Simulation summary

r2SCAN predicts that orthorhombic YVO3 (Pnma) has a net moment of 0.00 μB/formula unit.
HSEsol gives orthorhombic CuSiB6 (Pbca) a net moment of 0.00 μB per formula unit.
r²SCAN+rVV10 predicts that FeGeOTe (Pbcm) has a net moment of 0.00 μB/formula unit.
HSE06 gives tetragonal Mn3Fe3Ni4 (P4/mmm) (remark: another spin order may be lower) a total magnetic moment of 22.20 μB per formula unit.
r²SCAN+U gives tetragonal MnSnO4 (I41md) a magnetic moment of 0.00 μB per formula unit.
PBEsol predicts that B2 TiAu (Pm-3m) (remark: another spin order may be lower) has a total magnetic moment per formula unit of 0.74 μB.
HSE06+D3 gives orthorhombic PdAsSe (Pbcn) a magnetic moment per formula unit of 0.00 μB.
r2SCAN predicts that orthorhombic Sr2Ag2O3 (Pmmn) has a net moment per formula unit of 0.00 μB.
r2SCAN gives cubic MnNiRhZn (F-43m) a total spin moment per formula unit of 4.50 μB.
PBEsol predicts that tetragonal CoIrAl2 (P4/mmm) has a net magnetic moment of 0.17 μB per formula unit.
HSE06 predicts that triclinic Ag4SnGe3P4H12I12 (P1) has a magnetic moment per formula unit of 0.00 μB.
r2SCAN predicts that TiZn2 (Fd-3m) has a magnetic moment per formula unit of 1.33 μB.
r2SCAN gives monoclinic NaAgCuAuS2 (P2/m) a magnetic moment per formula unit of 0.00 μB.
PBE predicts that L12 Pt3Ga (Pm-3m) has a net magnetic moment of 0.00 μB per formula unit.
r2SCAN gives monoclinic Ag(OH)F (Cc) a magnetic moment of 0.00 μB/formula unit.
vdW-DF3-opt2 predicts that monoclinic Tl2Ge6S7 (Cm) has a total spin moment of 0.00 μB/formula unit.
r2SCAN predicts that monoclinic Cu2AgIn3 (P21/c) has a total magnetic moment per formula unit of 0.00 μB.
HSEsol predicts that tetragonal RbCuMnS2 (I-4m2) (remark: other calculations of this phase find no net moment) has a total spin moment of 5.0 μB/formula unit.
r²SCAN+rVV10 predicts that hexagonal PtPo (P63/mmc) has a net magnetic moment of 0.00 μB/formula unit.
PBE gives monoclinic Au3Fe (C2/m) (remark: another spin order may be lower) a net magnetic moment of 3.09 μB per formula unit.
PBE gives orthorhombic Fe5Co3 (Cmmm) a magnetic moment of 18.11 μB per formula unit.
rev-vdW-DF2 predicts that HAsOBr2 (P-1) has a net magnetic moment of 0.00 μB per formula unit.
PBE gives tetragonal Zr6RuRhCu (I4cm) a magnetic moment of 0.00 μB per formula unit.
r2SCAN predicts that cubic CeIn3 (Pm-3m) (remark: in its own antiferromagnetic order) has a magnetic moment of 0.00 μB/formula unit.